First-principles data

Formula  Space group  System  Functional  Remark  Result
orthorhombic BaLaAuSeS₂  Cmcm  substitutional zirconium on the lanthanum site (ZrLa)  r2SCAN+rVV10 with HSE06 band edges  further charges may be stable  ZPL for capture of a valence-band hole (initial charge state 0) 1.76 eV; reorganisation energy λ for hole capture by a centre of charge 0 0.40 eV; mean phonon energy of the q → q + 1 hole-capture transition with q = 0 26 meV; Huang–Rhys factor S (lower bound, hole capture, q = 0) 15.6; classical barrier ΔE_b for non-radiative hole capture in the 0 charge state 1.15 eV; emission peak energy for radiative hole capture in charge state 0 1.36 eV
SrPdP6  C2/m  -  r²SCAN  -  C46 24.9 GPa
tetragonal intermetallic V₄MoFe  P4/mmm  -  r²SCAN  -  mean Bader charge on vanadium atoms 0.41 e; mean Bader charge on molybdenum atoms -0.74 e; mean Bader charge on iron atoms -0.89 e
monoclinic lutetium nickel boride (LuNi₂B₂)  C2/c  -  r²SCAN  -  Bader volume averaged over Lu sites 13.6 Å³; Bader volume averaged over Ni sites 12.8 Å³; Bader volume averaged over B sites 9.3 Å³
orthorhombic sodium gold oxide (NaAuO₂)  Cmcm  +1% axial strain in the [010] direction  PBEsol  -  electron band mass 0.73 m_0
tetragonal magnesium manganese telluride (MgMnTe₂)  I-42d  -  r²SCAN  -  incompressibility 39 GPa
orthorhombic intermetallic YNiAl₄  Pmma  -  r²SCAN  -  ħω_p (intraband, unscreened) 3.32 eV; smallest principal value of unscreened ħω_p 3.00 eV; lowest volume plasmon energy E_p 15.42 eV; negative of the ratio of the real to the imaginary part of the permittivity at 633 nm 0.04; solar absorptance of an opaque sample 40 %; visible light transmission (VLT) through a 10 nm film 15 %
MnP-type PdSn  -  -  the RPA on formation and cohesion (on r2SCAN's orbitals)  -  RPA atomization energy per atom 4.04 eV/atom
trigonal cadmium zinc oxide (CdZn₅O₆)  P31m  keeping the MgZn₅O₆ lattice  DD-RSH-CAM  -  theoretical E_gap 3.52 eV
hexagonal manganese cobalt germanide (MnCo₅Ge₃)  P6₃/mcm  (11-22) face  r²SCAN  -  work function φ 4.54 eV
filled skutterudite ThFe₄P₁₂  -  -  r²SCAN  -  electron density-of-states effective mass 3.9 m_0; CB effective density of states at 300 K 2e+20 per cm³; energy offset of the second conduction band from the first 0.00 eV; hole effective mass 0.33 m_0; hole density-of-states effective mass 0.32 m_0; effective density of states in the valence band at 300 K 4.4e+18 per cm³
orthorhombic yttrium carbide (Y₄C₅)  Pbam  Y 3d level, reference: yttrium, in space group 194  r²SCAN  -  binding energy E_B (E_F = 0) 155.48 eV; core-electron binding energy shift (ΔCEBE) -0.32 eV; initial-state core-level shift -0.84 eV; final-state contribution to the core-level shift 0.52 eV
triclinic C₃₆H₂₈N₂NiO₂  P-1  -  r2SCAN+rVV10  -  energy above the convex hull 166 meV per atom; cohesive energy of the solid 5.32 eV/atom; crystal density 1.48 g/cm^3
Y₄₀O₆₀ glass  -  substitutional chlorine on the oxygen site (ClO), average over sites, Fermi level at the valence band maximum, referenced to the Cl₂ and O₂ molecules  r²SCAN  the same calculation in HSE06 failed its lab check; a learned potential made the glass  formation energy for q = +1 -0.14 eV; formation energy for q = 0 3.63 eV; formation energy for q = -1 7.47 eV
tetragonal calcium ruthenium germanide (CaRu₄Ge₆)  I-42m  (100) face, 9.7 Å slab  r²SCAN  -  theoretical E_gap 0.00 eV
cubic intermetallic YbPt₂  Fd-3m  -  r²SCAN  -  ħω_p (intraband, unscreened) 4.32 eV; lowest volume plasmon energy E_p 13.66 eV; negative of the ratio of the real to the imaginary part of the permittivity at 633 nm 0.18; solar absorptance of an opaque sample 37 %; visible light transmission (VLT) through a 10 nm film 28 %; mean imaginary part of the interband dielectric function from 800 to 2500 nm 43